Sc5IrPt2In2 (space group P4/mbm) by r²SCAN => interband ε_2 at 3 eV 13, interband ε_2 at 5 eV 9.6